Computed values

Task: estimate the r2SCAN+rVV10 result for monoclinic Na3BP2 (No. 14).
Answer: cell volume 535.4 Å³ and number of atoms in the cell 24

Q: What does PBE give for orthorhombic LuCoAl (No. 38)?
A: The cell volume (Z = 8) is 401.3 Å³.

Q: What does SevenNet-0 (machine-learned potential) give for cubic SnZr3O4F6 (No. 225)?
A: The cell volume (Z = 8) is 1349 Å³.

Task: estimate the SevenNet-l3i5 (machine-learned potential) result for orthorhombic SrPdFeGe2 (No. 22).
Answer: cell volume (20 atoms) 390.1 Å³ and volume per atom 19.51 Å³

Task: estimate the r2SCAN result for orthorhombic BaN2 (No. 60).
Answer: cell volume (12 atoms) 239.9 Å³

Task: estimate the r2SCAN+rVV10 result for AgFeCl5 (C2/m).
Answer: cell volume (28 atoms) 820.4 Å³

Task: estimate the optB88-vdW result for tetragonal V3Pt5 (No. 123).
Answer: cell volume (Z = 1) 117.3 Å³ and volume per atom 14.66 Å³

Q: What does r2SCAN+rVV10 give for rhombohedral Zr2Sn2S7 (No. 166)?
A: The cell volume (hexagonal axes) is 758.0 Å³ and the number of atoms in the cell is 33.

Q: What does LDA give for tetragonal Au3PS4 (No. 121)?
A: The cell volume (Z = 2) is 321.2 Å³.

Q: What does PBE+D3(BJ) give for monoclinic Cd3Br5Cl (No. 8)?
A: The cell volume is 513.4 Å³ and the number of atoms in the cell is 18.

Task: estimate the r2SCAN+rVV10 result for monoclinic RhCuAs4 (No. 10).
Answer: cell volume (Z = 1) 105.8 Å³ and volume per atom 17.64 Å³

Task: estimate the PBE result for monoclinic LiFe3O5 (No. 4).
Answer: cell volume 243.0 Å³ and number of atoms in the cell 18

Task: estimate the PBE result for cubic ordered Ba0.5Sr0.5Hf0.5Zr0.5O3 (No. 216).
Answer: cell volume 587.9 Å³ and number of atoms in the cell 40

Q: What does r2SCAN+rVV10 give for Cs3PrPm2S6 (C2/m)?
A: The cell volume (24 atoms) is 737.5 Å³.

Task: estimate the PET-MAD-S 1.6 (machine-learned potential) result for tetragonal Ba3Ga2O6 (No. 139).
Answer: cell volume 339.9 Å³, number of formula units Z 2 and volume per atom 15.45 Å³

Q: What does r2SCAN give for orthorhombic Be2Al2O5 (No. 33)?
A: The cell volume (36 atoms) is 342.7 Å³.